Simulation summary

## GeAs4Se7 (P-3m1, #164)
r2SCAN+rVV10 results
volume of the unit cell: 274.6 Å³
number of atoms in the cell: 12
volume per atom: 22.88 Å³

## LiGdCl4 (I41/a)
r2SCAN+rVV10 results
cell volume (Z = 4): 541.9 Å³
volume per atom: 22.58 Å³

## BeZn3SSe3 (Cm)
PBEsol results
cell volume V (16 atoms): 322.6 Å³

## MgGeN2 (P3m1)
r2SCAN+D3(BJ) results
unit cell volume: 47.44 Å³
number of formula units Z: 1

## Rb5CmO4 (Pmmn, #59)
r2SCAN+rVV10 results
unit-cell volume: 500.0 Å³
number of atoms in the cell: 20
volume per atom: 25.00 Å³

## SrGe4O9 (C2, #5)
BLYP+D3(BJ) results
volume of the unit cell (28 atoms): 365.4 Å³
volume per atom: 13.05 Å³

## Nb2Si (I4/mcm, #140)
r2SCAN results
volume of the conventional unit cell (12 atoms): 195.6 Å³
volume per atom: 16.30 Å³

## YBrF (P4/nmm)
r2SCAN+rVV10 results
unit-cell volume (Z = 2): 119.7 Å³

## 1T-SnSe2 (P-3m1)
SevenNet-l3i5+D3(BJ) (machine-learned potential) results
unit cell volume: 78.60 Å³
number of formula units Z: 1

## TeMoO6 (P4/mmm, #123)
PBE results
cell volume: 111.8 Å³
number of formula units Z: 1

## Ti2Sb (I4/mmm, #139)
MACE-MPA-0 (machine-learned potential) results
cell volume V (Z = 4): 223.7 Å³

## Pt2CoNiAl4 (P4mm, #99)
PBEsol results
unit cell volume (8 atoms): 103.1 Å³
volume per atom: 12.89 Å³

## Y6ZnGaC2 (Fm-3m)
PBEsol results
cell volume: 892.6 Å³
number of atoms in the cell: 40
volume per atom: 22.31 Å³

## gallium niobate (GaNbO4) (Cmcm, #63)
vdW-DF-C09 results
unit cell volume (24 atoms): 299.6 Å³

## zinc-blende gallium phosphide (F-43m, #216)
SevenNet-0+D3(BJ) (machine-learned potential) results
unit-cell volume: 161.1 Å³
number of atoms in the cell: 8

## LaPtP (P63/mmc)
r2SCAN results
unit-cell volume: 127.3 Å³
number of formula units Z: 2

## Mo2SSe3 (P3m1, #156)
PBE+D3(BJ) results
cell volume V: 114.2 Å³
number of formula units Z: 1

## InAlN2 (P3m1, #156)
PET-OMAD-S (machine-learned potential) results
conventional cell volume: 51.68 Å³
number of formula units Z: 1

## K2LiAlAs2 (Ibam)
r2SCAN results
volume of the unit cell (Z = 4): 595.9 Å³

## PtCu2Al (Pmm2, #25)
optB88-vdW results
volume of the conventional unit cell: 53.92 Å³
number of formula units Z: 1

## Cu8Sn (I4/mmm)
r2SCAN+D3(BJ) results
cell volume: 221.2 Å³
number of formula units Z: 2
volume per atom: 12.29 Å³

## Ti2C (Pbcn)
r2SCAN results
unit-cell volume (12 atoms): 156.2 Å³

## Y2PtAu (Amm2, #38)
r2SCAN+SOC results
volume of the unit cell (8 atoms): 182.6 Å³
volume per atom: 22.82 Å³

## CsRbAg2F6 (I422, #97)
PBEsol results
unit cell volume: 334.8 Å³
number of formula units Z: 2

## PbSi8C (R3m, #160)
HSE06 results
unit cell volume (hexagonal axes): 588.9 Å³
number of atoms in the cell: 30

## IrGa (P63/mmc, #194)
rMS-RPBEl results
unit-cell volume: 62.65 Å³
number of atoms in the cell: 4

## Ti24Ge5N21 (P-3m1, #164)
PBEsol results
unit-cell volume (50 atoms): 524.0 Å³

## Hf5CB4 (R-3m, #166)
PBE results
unit-cell volume (hexagonal axes, 30 atoms): 412.3 Å³
volume per atom: 13.74 Å³

## tantalum diphosphide (TaP2) (C2/m, #12)
PET-OMAD-S (machine-learned potential) results
cell volume V: 186.8 Å³
number of atoms in the cell: 12

## InAl3P2As2 (Pmm2, #25)
r2SCAN results
cell volume: 183.0 Å³
number of atoms in the cell: 8

## Ti2GaGe3 (C222, #21)
r2SCAN results
volume of the conventional unit cell: 381.8 Å³
number of atoms in the cell: 24

## Ti3Sn (Cmcm)
PBEsol results
volume of the conventional unit cell: 277.4 Å³
number of atoms in the cell: 16